Computed values

When Zn6Pd3La2 (space group #189) is calculated with r2SCAN, the resistivity times mean free path along worst axis is 19.7 ×10⁻¹⁶ Ω m².
We ran LDA on PbMg3Se4 (space group #121) and found that its volume is 28.4 Å³ per atom.
We ran PBEsol on VNb2C3 (space group #164) and found that its formation energy is -0.56 eV per atom.
When BI3 (space group #176) (at 2 GPa) is calculated with HSE06+BSE, the binding energy of the lowest direct exciton is 1.171 eV.